Calculated properties

At the r2SCAN level, inverse Heusler AlCoFe2 shows a magnetic moment of 1.5 μB per atom.
According to r2SCAN, Ru6Bi4O19 (space group #1) has a magnetic moment of 0.0 μB per atom.
At the LDA level, Cr4PdAlS8 (space group F-43m) (spins tetrahedral) shows a magnetic moment of 0.0 μB per atom.
According to r2SCAN+rVV10, Bi2ZnF12 (space group R-3) has a magnetic moment of 0.0 μB per atom.
According to HSE06, Cu3SnO4 (space group #25) has a magnetic moment of 0.1 μB per atom.
According to PBEsol, C15 Cr2Nb has a magnetic moment of 0.0 μB per atom.
According to r2SCAN, Cr5CsS8 (space group #12) has a magnetic moment of 0.0 μB per atom.
According to r2SCAN+U, stringhamite (CaCuSiO4·H2O) has a magnetic moment of 0.0 μB per atom.
According to r2SCAN+rVV10, InGaSbAs (space group P3m1) has a magnetic moment of 0.0 μB per atom.
According to PBEsol+SOC, CrO (space group #131) has a magnetic moment of 0.0 μB per atom.
According to r2SCAN+rVV10, VAcO4 (space group #62) has a magnetic moment of 0.0 μB per atom.
According to r2SCAN, Mn2TaSc2 (space group #65) has a magnetic moment of 0.5 μB per atom.
According to r2SCAN+U+rVV10, CoAgF6 (space group #2) has a magnetic moment of 0.0 μB per atom.
At the r2SCAN level, Au2RhBa4 (space group #12) shows a magnetic moment of 0.0 μB per atom.